Computed values

Compound; Symmetry; Method; Result
HfNbMo2; P2/m; GGA-PBEsol; "unit-cell volume 67.87 Å³; number of formula units Z 1; volume per atom 16.97 Å³"
ordered Mg0.5Hg0.5Se; P2_1/m; r²SCAN; "volume of the conventional unit cell 197.9 Å³; number of atoms in the cell 8"